According to r²SCAN+rVV10, Cs2Se5 (space group C2/m) has a field gradient Vzz (Cs) of -5.76 ×10²¹ V/m², a field gradient's asymmetry (Cs) of 0.03, a quadrupole coupling size (Cs) of 0.477 MHz and a highest NQR line (Cs) of 0.102 MHz.
At the DFT-r2SCAN level, FePd₃ (space group Imm2) shows an elastic constant (C44) of 22.7 GPa, an elastic constant (C55) of 64.1 GPa and an elastic constant (C66) of 61.7 GPa.
According to DFT-PBEsol, Li2HgSiSTe3 (space group Cm) has a lowest optical phonon at the zone centre (negative if imaginary) of 32.88 cm⁻¹.
At the DFT-r2SCAN level, Mg₃In₂Sn₄ (space group C2/m) shows a unscreened plasma energy of free electrons of 6.60 eV, a least unscreened plasma energy over polarisations of 6.45 eV, a lowest plasmon of 12.48 eV, a plasmonic quality −ε1/ε2 at 633 nm of 1.2, a sunlight absorbed by an opaque piece of 17 % and a daylight through a 10 nm film of 11 %.
According to rSCAN, double perovskite Ba₂LuRuO₆ (input structure in space group P1̄) (remark: not the ground state) has a magnetic moment of 0.30 μB per atom.
At the DFT-r2SCAN level, apatite-type Ba₂La₃Si₃O₁₂F shows a distance to the next valence band of 0.04 eV.
According to N12-SX, BaZnO₂ (space group Cmcm) (ε_biax = +3% in the (010) plane, all other strains zero) has a calculated smallest direct gap of 3.673 eV.
At the Boltzmann equation in PBEsol level, TiGe₂O₆ (space group P4₂/mnm) (temperature: 300, grain: 20) shows a mean lattice thermal conductivity at 300 K by the Boltzmann equation in PBEsol of 15.15 W/(m K), a lattice thermal conductivity in its worst direction at 300 K by the Boltzmann equation in PBEsol of 13.74 W/(m K), a ratio of the best direction's lattice thermal conductivity to the worst's at 300 K by the Boltzmann equation in PBEsol of 1.31, a mean width of the phonons, as a share of their frequency, at 300 K by the Boltzmann equation in PBEsol of 1.89 %, a share of the lattice thermal conductivity that is tunnelling between modes at 300 K by the Boltzmann equation in PBEsol of 5.22 % and a mean lattice thermal conductivity in grains of 20 nm at 300 K by the Boltzmann equation in PBEsol of 6.28 W/(m K).
According to r²SCAN+rVV10 with HSE06 band edges, selenium on the cadmium site (Se_Cd) in Cd₄SeS₃ (space group Pmn2₁) (site 4b, x/a = 0.24, y/b = 0.66, z/c = 0.98) (remark: further charges may be stable) has a zero phonon line (electron capture at charge +1) of 1.37 eV, a relaxation energy (electron capture at charge +1) of 0.54 eV, a mean phonon energy (electron capture at charge +1) of 22 meV, a lower bound on the Huang Rhys factor (electron capture at charge +1) of 24.9, a classical barrier to nonradiative capture (electron capture at charge +1) of 0.32 eV and an emission peak if radiative (electron capture at charge +1) of 0.83 eV.
According to r²SCAN+rVV10, a 3C-Ag (100)/tetragonal SnO₂ (110) stack has a shortest distance across of 2.15 Å and an interface dipole of -1.73 eV.
According to DFT-r2SCAN, Pt₆CuAl₅ (space group Immm) has a nearest neighbours (Pt–Al) of 2.58 Å and a nearest neighbours (Cu–Al) of 2.71 Å.
According to r²SCAN+rVV10 and r²SCAN, αII-VO(PO₄) has a strongest Raman line of 927 cm-1, a strongest Raman line percent of area of 31, a strongest Raman line efficiency of 730 ×10⁻⁹ per cm per sr, a total Raman efficiency of 2300 ×10⁻⁹ per cm per sr and a mean electronic permittivity of 4.21.
At the DFT-r2SCAN level, CsRe(PO₄)₂ (space group P3̄) shows a sizes of spin moments (with spin-orbit coupling, Re) of 0.89 μB.
At the r²SCAN+rVV10 level, (H3O)Al(H5O2)F5·2H2O (space group Pc) shows a spontaneous polarisation of 3.8 μC/cm², a switching barrier upper bound of 0.3 meV/atom, a polar well depth upper bound of 0.3 meV/atom and a non-polar reference's energy above the crystal of 0.3 meV/atom.
At the MACE-MPA-0 (machine-learned potential) level, Cs₂AgIrCl₆ (space group Fm3̄m) (remark: without LO-TO splitting) shows a highest zone-center phonon of 288 cm⁻¹.
According to DFT-r2SCAN, Hg2Sb2O7 (space group Fd-3m) (at 600 K) has a frequency below which heat is carried in 100 nm grains (50%) of 77 cm-1 and a frequency below which heat is carried in 100 nm grains (90%) of 355 cm-1.
At the DFT-r2SCAN level, LaNiRhSnSb (space group P4/nmm) shows an electrons per atom (filled shells, La 5d) of 2.2, a band centre from the Fermi level (filled shells, La 5d) of -2.63 eV, an electrons per atom (filled shells, La 4f) of 0.2, a band centre from the Fermi level (filled shells, La 4f) of -1.78 eV, an electrons per atom (filled shells, Ni 3d) of 8.9 and a band centre from the Fermi level (filled shells, Ni 3d) of -2.10 eV.
At the DFT-HSE06 level, germanium incorporated on the titanium site (Ge_Ti) in melt-quenched amorphous Sr₀.₂Ti₀.₂O₀.₆ (site-averaged) (remark: this method failed its lab check; a learned potential made the glass; the carrier often lies away from the defect) shows a transition level above valence band (+1/0) of 0.90 eV, a transition level below conduction band (+1/0) of 3.90 eV, a transition level above valence band (0/-1) of 4.18 eV, a transition level below conduction band (0/-1) of 0.62 eV, a transition level above valence band (-1/-2) of 3.81 eV and a transition level below conduction band (-1/-2) of 0.99 eV.
At the DFT-HSE06 level, YSbSe₃ (space group R3̄) shows a calculated band gap of 1.54 eV.
According to DFT-PBEsol, W₃Cr (space group Fm3̄m) has a lowest optical phonon at the zone centre (negative if imaginary) of 175.1 cm⁻¹.
At the PET-OMat-S (machine-learned potential) level, AuAlS2 (space group I-42d) shows a formation energy of -0.61 eV per atom.
According to DFT-r2SCAN, NaAg₂CuCl₆ (space group P1) has an energy above hull of 36 meV/atom, a cohesive energy of 2.76 eV/atom and a density of 3.71 g/cm³.
At the r²SCAN+U level, Rb₃V₃O₈ (space group P3̄m1) shows a distance to the next valence band of its spin of 0.09 eV.
At the r²SCAN+rVV10 level, P-6m2 WN(10-10) on F-43m BAs(110) (remark: this method failed a lab check: work of separation) shows a work of separation of 1.00 J/m².